| compound | space group | method | result |
|---|---|---|---|
| titania | Fd-3m, No. 227 | LAK | unit cell volume 598.2 Å³; number of atoms in the cell 24 |
| Mo2GeSi3 | Amm2, No. 38 | PW91 | unit cell volume 168.8 Å³; number of formula units Z 2 |